Calculated properties

[r²SCAN+U] Pu2Cl3F2 (space group C2/m): magnetization M = 1.57 Bohr magnetons per atom
[DFT-r2SCAN] Sr2Pd3PtIn4 (space group P-4m2): Sr 4d partial density of states at the Fermi level per eV per Sr atom = 0.44, Pd 4d partial density of states at the Fermi level per eV per Pd atom = 0.20, Pt 5d partial density of states at the Fermi level per eV per Pt atom = 0.32, In 5s partial density of states at the Fermi level per eV per In atom = 0.076, In 5p partial density of states at the Fermi level per eV per In atom = 0.55
[DFT-r2SCAN] Hf5W2C6O2 (space group R-3m): bulk modulus B = 143 GPa
[DFT-r2SCAN] PdPt2Ag (space group R-3m): formation energy = -0.04 eV/atom
[HSE06+D3] ZrAs2O6F2 (space group P-3m1), under 2 GPa (remark: doubtful: two programs disagree under rVV10): lowest zone-center optical phonon frequency (negative if imaginary) = -30.64 1/cm
[DFT-r2SCAN] CuBSeS(010) surface (space group Cc), S-terminated, with B beneath, from the bulk band edges: conduction band minimum below the vacuum level = 3.35 eV
[r²SCAN+rVV10 with HSE06 band edges] film of SrPd2 (110) [Fd-3m] on ZnSe (110) [F-43m] (remark: this method failed a lab check: a barrier's change between two metals on one substrate): Schottky barrier to the conduction band = 1.28 eV, Schottky barrier to the valence band = 1.07 eV
[DFT-r2SCAN] Ca3NiCu8 (space group R-3m): formation energy = -0.11 eV/atom
[r²SCAN+D3(BJ)-ATM] N2S3O2 (space group C2/c), under 6 GPa: V/N = 13.5 Å³/atom
[EAM (force field)] W3Au (space group Pm-3n), -1.6% uniaxial deformation along [111]: strain energy = 3.890 meV atom⁻¹, σ (uniaxial, tension positive) = -4.521 GPa
[DFT-HSE06] CuGaSe2 (110) [I-42d]/ZnS (110) [F-43m] stack (remark: this method missed its lab check): conduction band offset Ec(CuGaSe2) − Ec(ZnS) = -0.70 eV
[DFT-r2SCAN] Pt8Si (space group I4/mmm): Re(ε) at 633 nm = -11, imaginary relative permittivity (2nk) at 633 nm = 24
[DFT-r2SCAN] Pd2InSn2 (space group Pmmn): Vzz at the In nucleus = 5.33 ×10²¹ V/m², asymmetry parameter of the electric field gradient at In = 0.66, In NQCC (absolute value) = 99.5 MHz, position of the highest-frequency peak in the indium NQR spectrum = 16.0 MHz
[DFT-PBEsol] Mg3Zn2Se2Te3 (space group R3m): V/N = 28.4 Å³/atom
[DFT-r2SCAN] La17Se24 (space group P1): magnetization M = 0.00 Bohr magnetons per atom
[r²SCAN and r²SCAN+U] majindeite (Mg2Mo3O8) (remark: signs depend on the cell's orientation): electro-optic coefficient r33 = 9.92 pm/V, electro-optic coefficient r51 = -3.03 pm/V, electro-optic coefficient r13 = -2.74 pm/V